## SrHfNb2O8 (Cm)
PBEsol results
cell volume V (24 atoms): 319.0 Å³

## NbZrH4 (R-3m, #166)
PET-OMat-S (machine-learned potential) results
volume of the conventional unit cell (hexagonal axes, 18 atoms): 154.6 Å³
volume per atom: 8.590 Å³